Calculated properties

Compound	Space group	Functional	Remark	Result
Al9In3N2	P-3m1	PBEsol	-	cell volume 242.4 Å³; number of formula units Z 1; volume per atom 17.32 Å³
Hf5Zr3Pt2Cu2	Cm	r2SCAN	-	cell volume 461.0 Å³; number of formula units Z 2
Ge3Si3N8	R3	PBE	-	cell volume (hexagonal axes) 448.1 Å³; number of formula units Z 3
ZnCd3Si4As8	C2	r2SCAN	-	cell volume 747.1 Å³; number of formula units Z 2
Fe (elemental iron)	I4/mmm	PBE	-	cell volume 21.64 Å³; number of atoms in the cell 2; volume per atom 10.82 Å³
TaWSe4	P-6m2	r²SCAN+rVV10	-	cell volume (Z = 1) 129.1 Å³
ScV3B8	P6/mmm	r2SCAN	-	cell volume 98.96 Å³; number of atoms in the cell 12; volume per atom 8.247 Å³
Mn5B2	C2/c	HSE06	doubtful	cell volume (Z = 4) 348.2 Å³; volume per atom 12.44 Å³
HfVWC2	R3m	PBEsol	-	cell volume (hexagonal axes) 177.0 Å³; number of atoms in the cell 15
γ-Cu9Ga4	-	r2SCAN	-	cell volume 647.4 Å³; number of formula units Z 4; volume per atom 12.45 Å³
Sc2IrZn	Fm-3m	WC	-	cell volume 271.6 Å³; number of atoms in the cell 16
Mg3CaO4	Cmmm	PBEsol	-	cell volume 167.3 Å³; number of formula units Z 2
Ba2Te3	P-1	r2SCAN	-	cell volume 213.6 Å³; number of atoms in the cell 5
Ta2Pt2AlIn	P-4m2	SevenNet-l3i5 (machine-learned potential)	-	cell volume 118.2 Å³; number of formula units Z 1; volume per atom 19.70 Å³
Tl5Cl3Br2	C2/m	PBEsol	-	cell volume 660.6 Å³; number of formula units Z 2
LiZnN (lithium zinc nitride)	F-43m	PBE+D3	-	cell volume 113.9 Å³; number of atoms in the cell 12